V₁₂CrSi₃ (No. 47) by r2SCAN meta-GGA -> E_above_hull 15 meV atom⁻¹, cohesive energy Ec 4.97 eV per atom, total DOS at the Fermi energy 0.97 per eV per atom, bare Sommerfeld coefficient 36.6 mJ/(mol K²), D_calc 6.06 g cm⁻³
La₈GaGe₅ (No. 82) by r2SCAN meta-GGA -> E_above_hull 28 meV atom⁻¹, cohesive energy Ec 4.72 eV per atom, total DOS at the Fermi energy 0.55 per eV per atom, bare Sommerfeld coefficient 18.1 mJ/(mol K²), D_calc 6.18 g cm⁻³
dinickel silicide (Ni2Si) (No. 189) by PBEsol+DMFT -> electronic heat capacity coefficient 2.676 mJ/(mol K²)
Pd₂TiGe (No. 139) by r2SCAN meta-GGA -> E_above_hull 81 meV atom⁻¹, cohesive energy Ec 4.79 eV per atom, total DOS at the Fermi energy 0.28 per eV per atom, bare Sommerfeld coefficient 2.64 mJ/(mol K²), D_calc 9.26 g cm⁻³
K₄BaSi₃O₉ (No. 40) by r2SCAN meta-GGA -> vibrational entropy at 50 K 44 J/(mol K), vibrational entropy at 100 K 136 J/(mol K), vibrational entropy at 200 K 291 J/(mol K), vibrational entropy at 298 K 408 J/(mol K), vibrational entropy at 600 K 654 J/(mol K), vibrational entropy at 1000 K 857 J/(mol K)
Ti2MnAg (P4/mmm) by r2SCAN meta-GGA -> E_above_hull 33 meV atom⁻¹, cohesive energy Ec 3.92 eV per atom, total DOS at the Fermi energy 0.65 per eV per atom, bare Sommerfeld coefficient 6.16 mJ/(mol K²), D_calc 7.09 g cm⁻³
Sc₂Mg (No. 63) by r2SCAN meta-GGA -> E_above_hull 6 meV atom⁻¹, cohesive energy Ec 3.28 eV per atom, total DOS at the Fermi energy 0.88 per eV per atom, bare Sommerfeld coefficient 6.21 mJ/(mol K²), D_calc 2.64 g cm⁻³
Ba2TaOS3 (Immm) by r2SCAN meta-GGA -> E_above_hull 74 meV atom⁻¹, cohesive energy Ec 5.65 eV per atom, total DOS at the Fermi energy 0.18 per eV per atom, bare Sommerfeld coefficient 3.01 mJ/(mol K²), D_calc 5.85 g cm⁻³, formation enthalpy with spin-orbit coupling -2.255 eV per atom
NdPtGe₂ (No. 71) by r2SCAN meta-GGA (remark: 4f levels left out) -> E_above_hull 0.0 meV atom⁻¹, total DOS at the Fermi energy 0.29 per eV per atom, bare Sommerfeld coefficient 2.76 mJ/(mol K²), D_calc 9.96 g cm⁻³, formation enthalpy with spin-orbit coupling -0.950 eV per atom
ZnMnCr₄Te₈ (No. 216) by r²SCAN+rVV10 -> vibrational entropy at 50 K 69 J/(mol K), vibrational entropy at 100 K 196 J/(mol K), vibrational entropy at 200 K 393 J/(mol K), vibrational entropy at 298 K 522 J/(mol K), vibrational entropy at 600 K 760 J/(mol K), vibrational entropy at 1000 K 938 J/(mol K)
Ti₆GaN (No. 148) by PBEsol+DMFT -> electronic heat capacity coefficient 24.936 mJ/(mol K²)
La₇Rh₅ (No. 12) by a learned potential, harmonic, at constant volume, without any electrons' part, on a structure that the potential relaxed and DFT didn't -> constant-volume heat capacity CV at 298 K (MLIP, harmonic approximation) 294 J/(mol K)
Y₃Mg₃Cu₂Zn (No. 189) by r2SCAN meta-GGA -> E_above_hull 14 meV atom⁻¹, cohesive energy Ec 3.20 eV per atom, total DOS at the Fermi energy 0.69 per eV per atom, bare Sommerfeld coefficient 14.67 mJ/(mol K²), D_calc 4.51 g cm⁻³
BaNiAuP (No. 129) by PBEsol+DMFT -> electronic heat capacity coefficient 7.564 mJ/(mol K²)
Hf₂Zr₃In₃ (No. 71) by r2SCAN meta-GGA -> E_above_hull 5 meV atom⁻¹, cohesive energy Ec 4.95 eV per atom, total DOS at the Fermi energy 0.70 per eV per atom, bare Sommerfeld coefficient 13.28 mJ/(mol K²), D_calc 9.17 g cm⁻³, formation enthalpy with spin-orbit coupling -0.330 eV per atom
Zn₂Be₃Si₅N₁₀ (No. 82) by r²SCAN, harmonic, at constant volume -> harmonic heat capacity CV at 298 K (r2SCAN) 278 J/(mol K)
TaMoS₄ (No. 7), two-dimensional (2D) nanosheet, layer count 1 by PBEsol+DMFT -> electronic heat capacity coefficient 5.964 mJ/(mol K²)
Hf₂Co₆B (No. 225), (111) face, 4.3 Å thin film by PBEsol+DMFT -> electronic heat capacity coefficient 122.40 mJ/(mol K²)
CsYZnSe₃ (No. 63) by r²SCAN+rVV10 -> vibrational entropy at 50 K 40.2 J/(mol K), vibrational entropy at 100 K 102.6 J/(mol K), vibrational entropy at 200 K 190.8 J/(mol K), vibrational entropy at 298 K 247.2 J/(mol K), vibrational entropy at 600 K 349.8 J/(mol K), vibrational entropy at 1000 K 426.0 J/(mol K)
MnPd5Cu2 (I4/mmm) by r2SCAN meta-GGA -> E_above_hull 34 meV atom⁻¹, cohesive energy Ec 4.15 eV per atom, total DOS at the Fermi energy 0.59 per eV per atom, bare Sommerfeld coefficient 11.04 mJ/(mol K²), D_calc 10.5 g cm⁻³
WMo (No. 67) by r2SCAN meta-GGA -> E_above_hull 10 meV atom⁻¹, cohesive energy Ec 6.80 eV per atom, total DOS at the Fermi energy 0.46 per eV per atom, bare Sommerfeld coefficient 2.16 mJ/(mol K²), D_calc 14.72 g cm⁻³, formation enthalpy with spin-orbit coupling 0.008 eV per atom
melt-quenched amorphous 69.1In₂O₃–14.1SnO₂–16.7ZnO (mol%) by r²SCAN+rVV10 (remark: a learned potential made the glass) -> vibrational entropy at 300 K 2.69 k_B per atom, zero-point vibrational energy (ZPVE) 60.2 meV atom⁻¹
Gd₃ZnO (No. 221) by r2SCAN meta-GGA -> E_above_hull 79 meV atom⁻¹, cohesive energy Ec 4.58 eV per atom, total DOS at the Fermi energy 0.52 per eV per atom, bare Sommerfeld coefficient 6.15 mJ/(mol K²), D_calc 8.43 g cm⁻³
Gd₃NCl₆ (No. 2) by r2SCAN meta-GGA -> constant-volume heat capacity at 50 K 82 J/(mol K), constant-volume heat capacity at 100 K 157 J/(mol K), constant-volume heat capacity at 200 K 212 J/(mol K), constant-volume heat capacity at 298 K 230 J/(mol K), constant-volume heat capacity at 600 K 244 J/(mol K), constant-volume heat capacity at 1000 K 247 J/(mol K)
La₂Ru₂GeSi (No. 99) by r2SCAN meta-GGA -> E_above_hull 14 meV atom⁻¹, cohesive energy Ec 5.63 eV per atom, total DOS at the Fermi energy 0.78 per eV per atom, bare Sommerfeld coefficient 11.04 mJ/(mol K²), D_calc 7.34 g cm⁻³
Ti₂TaPd₈ (No. 12) by r2SCAN meta-GGA -> E_above_hull 54 meV atom⁻¹, cohesive energy Ec 5.11 eV per atom, total DOS at the Fermi energy 0.46 per eV per atom, bare Sommerfeld coefficient 12.0 mJ/(mol K²), D_calc 11.25 g cm⁻³, formation enthalpy with spin-orbit coupling -0.548 eV per atom
TiFeRh₆ (No. 123) by r2SCAN meta-GGA -> E_above_hull 17 meV atom⁻¹, cohesive energy Ec 5.64 eV per atom, total DOS at the Fermi energy 0.75 per eV per atom, bare Sommerfeld coefficient 14.24 mJ/(mol K²), D_calc 10.92 g cm⁻³
Hf3Rh2PdAl3 (P-62m) by r2SCAN meta-GGA -> E_above_hull 0.0 meV atom⁻¹, cohesive energy Ec 5.86 eV per atom, total DOS at the Fermi energy 0.47 per eV per atom, bare Sommerfeld coefficient 9.99 mJ/(mol K²), D_calc 10.1 g cm⁻³, formation enthalpy with spin-orbit coupling -0.877 eV per atom
ditungsten boride (No. 87) by Eliashberg theory (on r²SCAN's linear response, with PBEsol's spin-orbit correction) -> Sommerfeld constant from r2SCAN with any spin-orbit coupling correction included 5.85 mJ/(mol K²), anisotropic Eliashberg Tc with the r2SCAN functional (incl. SOC correction, if any) 5.2 K, electron-phonon coupling constant 0.66, superconducting critical temperature Tc from the isotropic Eliashberg equations 4.8 K, superconducting gap variation across the Fermi surface (r2SCAN, SOC-corrected where applicable) 29 %, clean-limit London penetration depth (r2SCAN, with any spin-orbit correction) 52 nm; vs observed: W2B (I4/mcm): superconducting temperature 3.1 K; W2B (I4/mcm): Sommerfeld coefficient 5.19 mJ/(mol K²)
Ta3V3Ir2 (Pmm2) by r2SCAN meta-GGA -> E_above_hull 68 meV atom⁻¹, cohesive energy Ec 7.00 eV per atom, total DOS at the Fermi energy 0.47 per eV per atom, bare Sommerfeld coefficient 8.88 mJ/(mol K²), D_calc 14.61 g cm⁻³, formation enthalpy with spin-orbit coupling -0.502 eV per atom
Sc₄GaN₃ (No. 194) by r2SCAN meta-GGA -> E_above_hull 23 meV atom⁻¹, cohesive energy Ec 5.95 eV per atom, total DOS at the Fermi energy 0.23 per eV per atom, bare Sommerfeld coefficient 4.32 mJ/(mol K²), D_calc 4.47 g cm⁻³
SrIn₂Se₂S₂ (No. 66) by r²SCAN+rVV10 -> constant-volume heat capacity at 50 K 64.4 J/(mol K), constant-volume heat capacity at 100 K 116.9 J/(mol K), constant-volume heat capacity at 200 K 154.0 J/(mol K), constant-volume heat capacity at 298 K 164.5 J/(mol K), constant-volume heat capacity at 600 K 172.2 J/(mol K), constant-volume heat capacity at 1000 K 173.6 J/(mol K)